When ruthenium niobium silicide (Ru₂NbSi) in P4/mmm is calculated with DFT-r2SCAN, the states at the Fermi level is 0.64 per eV per atom.

When Sc3PtAl3Ge2 in P-62m is calculated with DFT-r2SCAN, the states at the Fermi level is 0.44 per eV per atom.

We ran DFT-r2SCAN on Sc₈As₃PSe₄ in R-3m and found that its states at the Fermi level is 0.42 per eV per atom.

When the Sc-Fe-Pt compound ScFePt₆ in P4/mmm is calculated with DFT-r2SCAN, the states at the Fermi level is 0.63 per eV per atom.

When the Rh-Pd-Au compound RhPd₅Au₆ in Immm is calculated with DFT-r2SCAN, the states at the Fermi level is 0.73 per eV per atom.

When orthorhombic Fe₇C₃ in Pnma is calculated with DFT-r2SCAN, the states at the Fermi level is 0.46 per eV per atom.

When the Fe-Rh-Pt compound Fe₂Rh₆Pt in C2/m is calculated with DFT-r2SCAN, the states at the Fermi level is 0.93 per eV per atom.

We ran DFT-r2SCAN on the Mg-Zr-Ga-Al compound Mg₂Zr₂GaAl in P-6m2 and found that its states at the Fermi level is 0.29 per eV per atom.